First-principles data

Heusler AlCo2V by AM05 => net moment 2.00 μB/formula unit
MoFeIrPb (R3m) by r2SCAN meta-GGA (remark: doubtful) => net moment 0.00 μB/formula unit
hexagonal Co6BGe2 (P-62m, No. 189) by PBEsol+SOC (remark: another spin order may be lower) => net moment 5.34 μB/formula unit
LiCrF4 (P2/m) by DFT (PBE) (remark: another spin order may be lower) => net moment 3.0 μB/formula unit
KFePdO4 (P2/m) by r2SCAN meta-GGA => net moment 5.00 μB/formula unit
monoclinic Co9Y2Na3O18 (C2/m, No. 12) by r2SCAN meta-GGA => net moment 0.00 μB/formula unit
SrMgSe2 (R-3m) by r2SCAN meta-GGA => net moment 0.00 μB/formula unit
cubic HoLiS2 (Fd-3m, No. 227) by r2SCAN+rVV10 (remark: 4f moments left out) => net moment 0.00 μB/formula unit